## Sn$_{2}$SeS$_{3}$ (space group #8)
HSE06+SOC results
Seebeck coefficient along the maximum-conductivity direction at zero doping and T = 900 K: -217 μV/K
undoped Seebeck coefficient along the second-best conducting direction at 900 K: -969 μV/K
thermoelectric power of the undoped crystal along its least conducting principal axis at 900 K: -433 μV/K

## Ho$_{2}$Pd$_{2}$Pb (space group #127)
r²SCAN results
v$_{F}$,rms: 0.59 ×10⁶ m/s
ħω_ln: 8.4 meV
Allen–Dynes root-mean-square phonon frequency ω$_{2}$: 10 meV
λ⟨(ħω)²⟩: 40 meV²
phonon energy at which the cumulative electron-phonon coupling λ(ω) reaches half its total: 9.0 meV
maximum phonon energy: 21 meV

## (0 1 2) Cs$_{2}$TlSb$_{3}$As$_{4}$ surface (space group #19)
r2SCAN+rVV10 results
surface formation energy: 0.2 J/m²

## MgMo2Rh3 (space group P4/mmm)
PBEsol results
bulk modulus B: 208 GPa

## CsPbTbCl$_{6}$ (space group #149)
r2SCAN+rVV10 results
minimum Tb–Cl interatomic distance: 2.66 angstrom
minimum Pb–Cl interatomic distance: 2.88 angstrom
minimum Cs–Cl interatomic distance: 3.43 angstrom

## Ta$_{2}$CrMn$_{3}$ (space group #166)
r²SCAN results
mean atomic volume: 14 Å³/atom

## Na$_{4}$AgF$_{5}$ (space group #71), point defect Ag$_{i}$
r2SCAN with HSE06 band edges results
number of unpaired electrons in the +1 charge state: 0.00
number of unpaired electrons in the 0 charge state: 1
number of unpaired electrons in the -1 charge state: 0.00

## YTaAl (space group #129)
MACE-MPA-0 (machine-learned potential) results
formation energy per atom: -0.2 eV per atom

## BeO (11$\bar{2}$0) [P6$_{3}$mc]/Si$_{2}$N$_{2}$O (010) [Cmc2$_{1}$] stack
r2SCAN+rVV10 results
work of separation per unit area: 2.67 J/m²
minimum interfacial distance: 1.65 angstrom
potential step due to the interface dipole: -1.14 eV

## LaZnAsO (space group #166)
r²SCAN results
average Bader volume of La: 20.2 Å³
average Bader volume of Zn: 14.7 Å³
average Bader volume of As: 27.7 Å³
average Bader volume of O: 15.4 Å³

## La$_{2}$MgPd$_{4}$Sb$_{3}$ (space group #115)
r²SCAN results
unscreened plasma frequency: 3.57 eV
rms Fermi velocity ⟨v_F²⟩^(1/2): 4.76 ×10⁵ m/s
ρλ: 20.0 ×10⁻¹⁶ Ω m²
min. plasma freq.: 2.85 eV
maximum plasma frequency: 3.88 eV
electrical resistivity times electron mean free path (ρ·λ) for transport along the best axis: 16.8 ×10⁻¹⁶ Ω m²

## SrNH (space group Pnma), Si on N's site
r2SCAN with HSE06 band edges results
remark: further charges may be stable
no-phonon line energy for hole trapping by the defect in charge state -1: 1.62 eV
relaxation energy for hole capture in charge state -1: 0.63 eV
avg. phonon energy (h⁺ capture at q = -1): 48 meV
PL band maximum ħω_max for radiative capture of a VBM hole in charge state -1: 0.99 eV

## Rh2RuAl4 (space group R3m), +1% biaxial strain in the (0001) plane
HISS results
strain energy per atom: 2.729 meV atom⁻¹
avg. in-plane stress (+ = tension): 2.967 GPa

## CaAgZn (space group Imm2)
r²SCAN results
density of states at the Fermi level: 0.55 per eV per atom

## Co$_{3}$Ni$_{13}$ (space group #38)
r²SCAN results
occupation n_3d per Co atom: 7.7
centroid of the occupied Co 3d PDOS (E$_{F}$ = 0): -3.11 eV
occupation n_3d per Ni atom: 8.8
centroid of the occupied Ni 3d PDOS (E$_{F}$ = 0): -2.43 eV

## CdAl$_{4}$As$_{4}$Se (space group #160)
r²SCAN results
remark: signs depend on the cell's orientation
ionic contribution to the Pockels coefficient r$_{33}$: 0.57 pm/V
ionic contribution to the Pockels coefficient r$_{22}$: -0.34 pm/V
ionic contribution to the Pockels coefficient r$_{51}$: -0.11 pm/V
ionic contribution to the Pockels coefficient r$_{13}$: -0.29 pm/V